Simulation summary

According to r2SCAN+rVV10 with HSE06 band edges, a cubic CdSe(110)/rhombohedral RbTbSe2(10-14) stack (remark: 4f levels left out) has a barrier height for holes going from CdSe to RbTbSe2 of -0.0236 eV and a barrier height for electrons going from RbTbSe2 to CdSe of -1.17 eV.
At the r2SCAN+rVV10 with HSE06 band edges level, a tetragonal Ga2Te5(101)/GaSe(0001) [P6_3/mmc] stack shows a barrier height for holes going from Ga2Te5 to GaSe of 0.01 eV and a barrier height for electrons going from GaSe to Ga2Te5 of -0.29 eV.